First-principles data

c-silicon, substitutional F (F_Si), under the most favorable growth conditions for the defect
functional: r2SCAN with HSE06 band edges
defect formation energy of the +1 charge state for EF at the valence band edge: 3.40 eV
defect formation energy of the 0 charge state for EF at the valence band edge: 3.98 eV
defect formation energy of the -1 charge state for EF at the valence band edge: 5.05 eV
defect formation energy of the -2 charge state for EF at the valence band edge: 6.34 eV
defect formation energy of the -3 charge state for EF at the valence band edge: 7.91 eV

stannite Cu2CdGeSe4 (space group I-42m), Ge vacancy, in the growth that favours it most
functional: r2SCAN with HSE06 band edges
defect formation energy of the +2 charge state for EF at the valence band edge: 2.54 eV
defect formation energy of the -2 charge state for EF at the valence band edge: 4.04 eV
defect formation energy of the -3 charge state for EF at the valence band edge: 5.35 eV

In2Ge2O7 (space group Fd-3m), Ge vacancy, in the growth that favours it most
functional: r2SCAN with HSE06 band edges
defect formation energy of the +3 charge state for EF at the valence band edge: 2.07 eV
defect formation energy of the 0 charge state for EF at the valence band edge: 6.64 eV
defect formation energy of the -1 charge state for EF at the valence band edge: 8.98 eV
defect formation energy of the -2 charge state for EF at the valence band edge: 11.22 eV
defect formation energy of the -4 charge state for EF at the valence band edge: 16.78 eV

Ag3AsS4 (silver thioarsenate) (space group Pmn2_1, orthorhombic), substitutional Cl on the S site (Cl_S), 4b lattice site, (x, y, z) = (0.23, 0.66, 0.58), growth limit where this defect forms most easily
functional: r2SCAN with HSE06 band edges
defect formation energy of the +1 charge state for EF at the valence band edge: 0.15 eV
defect formation energy of the 0 charge state for EF at the valence band edge: 0.96 eV
defect formation energy of the -1 charge state for EF at the valence band edge: 1.83 eV

Cd4Te3Se (space group R3m), Se vacancy, in the growth that favours it most
functional: r2SCAN+rVV10 with HSE06 band edges
remark: further charges may be stable
defect formation energy of the +2 charge state for EF at the valence band edge: 0.22 eV
defect formation energy of the +1 charge state for EF at the valence band edge: 1.27 eV
defect formation energy of the 0 charge state for EF at the valence band edge: 1.51 eV

ZnP4 (zinc tetraphosphide) (space group P4_12_12, tetragonal), substitutional As on the P site (As_P), 8b lattice site, (x, y, z) = (0.01, 0.9, 0.13), growth limit where this defect forms most easily
functional: r2SCAN with HSE06 band edges
defect formation energy of the 0 charge state for EF at the valence band edge: 0.22 eV

Cu3PS4 (space group Pmn21), Cu vacancy, site 2a at 0 0.15 0, in the growth that favours it most
functional: r2SCAN with HSE06 band edges
defect formation energy of the 0 charge state for EF at the valence band edge: 0.35 eV
defect formation energy of the -1 charge state for EF at the valence band edge: 0.46 eV

Be2C (space group Fm-3m), Al on C's site, in the growth that favours it most
functional: r2SCAN with HSE06 band edges
remark: further charges may be stable
defect formation energy of the +3 charge state for EF at the valence band edge: 7.32 eV
defect formation energy of the +2 charge state for EF at the valence band edge: 7.39 eV
defect formation energy of the +1 charge state for EF at the valence band edge: 7.88 eV
defect formation energy of the 0 charge state for EF at the valence band edge: 8.86 eV
defect formation energy of the -1 charge state for EF at the valence band edge: 10.27 eV